cubic cadmium pyrovanadate (Cd<sub>2</sub>V<sub>2</sub>O<sub>7</sub>) (Fd-3m), (331) facet by r²SCAN+U (remark: perhaps lowered by a distortion) -> surface energy per unit area 0.90 J/m²
tetragonal RhPd<sub>2</sub>Cu<sub>5</sub> (I4/mmm), (100) facet, 9.5 Å thick film by PET-MAD-S 1.6 (machine-learned potential) -> surface energy per unit area 1.80 J/m²
NdCo9Ga4 (No. 140), (110) surface by r2SCAN meta-GGA -> surface energy per unit area 1.82 J/m²
orthorhombic LiSrBi (Pnma), (100) facet by r2SCAN meta-GGA -> surface energy per unit area 0.67 J/m²
tetragonal ordered PbS<sub>0.25</sub>Se<sub>0.5</sub>Te<sub>0.25</sub> (P4/mmm), (110) facet, 12.3 Å thick film by r2SCAN meta-GGA -> surface energy per unit area 0.10 J/m²
orthorhombic cupric nitrate (Cu(NO<sub>3</sub>)<sub>2</sub>) (Cmc2<sub>1</sub>), (010) facet by r²SCAN+U+rVV10 -> surface energy per unit area 0.16 J/m²
cubic BiRhTe (P2<sub>1</sub>3), (210) facet by r2SCAN meta-GGA -> surface energy per unit area 0.97 J/m²
orthorhombic CaFe<sub>2</sub>Al<sub>8</sub>Si<sub>2</sub> (Cmcm), (110) facet, nonmagnetic calculation by r2SCAN meta-GGA -> surface energy per unit area 1.42 J/m²
rhombohedral Ti<sub>2</sub>TaMo<sub>2</sub> (R-3m), (0001) facet, 13.9 Å thick film by HSE06 hybrid DFT (remark: doubtful: it includes the strain energy of another functional's geometry) -> surface energy per unit area 2.60 J/m²
tetragonal Zr<sub>2</sub>Sn (P4/nmm), (100) facet, 8.1 Å thick film by HSE06 hybrid DFT (remark: doubtful: it includes the strain energy of another functional's geometry) -> surface energy per unit area 1.83 J/m²
D022-TiGa<sub>3</sub>, (001) facet by r2SCAN meta-GGA -> surface energy per unit area 1.55 J/m²
trigonal CsHf<sub>2</sub>PTe<sub>2</sub> (P-3m1), (01-12) facet by r²SCAN+rVV10 -> surface energy per unit area 0.47 J/m²
monoclinic BaSrSiO<sub>4</sub> (P2<sub>1</sub>/m), (011) facet by r2SCAN meta-GGA -> surface energy per unit area 0.65 J/m²
hexagonal Zr<sub>2</sub>CAs (P6<sub>3</sub>/mmc), (20-21) facet by r2SCAN meta-GGA -> surface energy per unit area 1.69 J/m²
orthorhombic K<sub>3</sub>Tl<sub>3</sub>Bi<sub>2</sub> (Cmcm), (010) facet by r2SCAN meta-GGA -> surface energy per unit area 0.16 J/m²
tetragonal La<sub>2</sub>Sc<sub>2</sub>Sn<sub>2</sub>O (I4/mmm), (103) facet, top layer half a plane of ScO, then Sn by r2SCAN meta-GGA -> surface energy per unit area 1.17 J/m²
spinel Lu<sub>2</sub>MgSe<sub>4</sub>, (310) facet by r²SCAN+rVV10 -> surface energy per unit area 0.83 J/m²
hexagonal Zr<sub>3</sub>Ir<sub>2</sub>RhAl<sub>3</sub> (P-62m), (10-10) facet, 12.2 Å thick film by MACE-MPA-0 (machine-learned potential) -> surface energy per unit area 1.92 J/m²
rhombohedral magnesium telluride (MgTe) (R-3m), (01-18) facet by r2SCAN meta-GGA -> surface energy per unit area 0.38 J/m²
orthorhombic CuBiSF<sub>2</sub> (Cmcm), (100) facet, 5.8 Å thick film by r²SCAN+D3(BJ)+SOC (remark: doubtful: it includes the strain energy of another functional's geometry) -> surface energy per unit area 0.58 J/m²
(NH4)5KTa6Cl20 (Cm), (010) surface by r2SCAN meta-GGA -> surface energy per unit area 0.11 J/m²
orthorhombic Na<sub>2</sub>PdTeSe (Imm2), (010) facet by r²SCAN+rVV10 -> surface energy per unit area 0.44 J/m²
LiAgSiF6 (No. 163), (10-11) surface by r²SCAN+rVV10 -> surface energy per unit area 0.45 J/m²
monoclinic Hg<sub>2</sub>As<sub>3</sub>Br (C2/c), (110) facet, 12.1 Å thick film by MACE-MPA-0 (machine-learned potential) -> surface energy per unit area 0.16 J/m²